Computed values

Q: What does DFT-PBEsol give for ordered Hf₀.₅Ti₀.₅O₂ (Pmmn)?
A: The volume of the unit cell (12 atoms) is 122.9 Å³ and the volume per atom is 10.24 Å³.

Task: estimate the HSE12 result for CaLaCo₄As₄ (calcium lanthanum cobalt arsenide) (P4/mmm) (remark: doubtful).
Answer: unit cell volume 186.0 Å³ and number of atoms in the cell 10